## In3ZrSc12 [#123], Sn_In (site 2 of 2), 1 in every 6 substituted
r2SCAN+D3(BJ)-ATM results
density of states within about 0.4 eV of the Fermi level: 1.343 states/eV per atom

## pyrochlore Y2Ge2O7 [#227]
r2SCAN+U, of the electrons alone, at long wavelengths results
birefringence: 0.000
refractive index: 2.020
lab value: Y2Ge2O7 (P41212): refractive index = 1.84

## Mo2V [#139], (001)-oriented surface, 9.2 Å thin film
DFT (r2SCAN) results
surface energy: 3.84 J/m2

## CrInZnSe4 [#74], at 600 kelvin
DFT (r2SCAN) results
frequency below which heat is carried (50%): 35 cm-1
frequency below which heat is carried (90%): 106 cm-1

## MoAsTe2 [#164]
r2SCAN+rVV10 with the gap of HSE06, with independent particles results
highest principal refractive index at 1550 nm: 4.14

## ordered GaTe0.5Se0.5, sheet, two monolayers stacked with a 180° twist, selenium over hollow sites
r2SCAN+D3(BJ) results
binding energy of the two layers: 0.248 J/m²

## Ag3AsS4 [#31]
r2SCAN+SOC results
remark: The undoped crystal's own electrons and holes change the coefficient by 10 μV/K or more up to 10¹⁹ per cm³ at 900 K, and the second set's often at heavier doping and lower temperature too. Those values hang on the gap, and on giving electrons and holes the same relaxation time. r2SCAN usually makes a gap too narrow. HSE06 gives these bands a gap of 1.56 eV
undoped Seebeck coefficient (a, 600 K): -359 μV/K
undoped Seebeck coefficient (a, 900 K): -264 μV/K
undoped Seebeck coefficient (b, 600 K): -592 μV/K
undoped Seebeck coefficient (b, 900 K): -399 μV/K
undoped Seebeck coefficient (c, 600 K): -610 μV/K
undoped Seebeck coefficient (c, 900 K): -400 μV/K

## bcc Au, (100)-oriented surface, outermost layer half a layer of Au, subsurface Au
DFT (r2SCAN) results
outer atoms move out from slab middle (Au): -0.42 Å

## AlGe [#63]
DFT (r2SCAN) results
formation energy: 0.09 eV/atom

## Gd5Sn3O [P63/mcm]
DFT (r2SCAN) results
electrons per atom (filled shells, Gd 5d): 2.0
band centre from the Fermi level (filled shells, Gd 5d): -2.15 eV
electrons per atom (filled shells, Gd 4f): 7.0
band centre from the Fermi level (filled shells, Gd 4f): -5.54 eV
electrons per atom (filled shells, Sn 5s): 1.3
band centre from the Fermi level (filled shells, Sn 5s): -7.27 eV

## MnAu6Zn2 [C2/m]
DFT (r2SCAN) results
sizes of spin moments (with spin-orbit coupling, Mn): 4.13 μB

## Ga2MnO4 [#82]
DFT (PBEsol) results
remark: doubtful: two programs disagree under PBEsol
largest spin moment on one atom: 4.090 μB
lab value: Ga2MnO4 (cubic, Fd-3m): ordered moment = 3.6 μB (for Mn, 4.2 K)

## YNbO8Te2 [#64]
r2SCAN shifted to the HSE06 gap results
onset of direct absorption at 1 per μm: 4.47 eV
calculated onset above band gap: 0.46 eV
onset of direct absorption at 10 per μm: 4.91 eV
direct absorption at 589 nm: 0.00 per μm
efficiency of an ideal solar cell 0.5 μm thick by direct absorption: 0.0 %

## wurtzite ZnO [P63mc], Mg on Zn's site next to Sn on Zn's site
PBE0 results
remark: at or just beyond a band edge in HSE06
transition level above valence band (+1/0): 2.96 eV
transition level below conduction band (+1/0): 0.25 eV

## CuNdO2 [#166]
r2SCAN, over all directions results
electron effective mass: 0.65 m_e

## TaYbBa2O6 [#87]
DFT (r2SCAN) results
hole mass (in the ab plane): 3.8 m_e
hole mass (along c): 3.8 m_e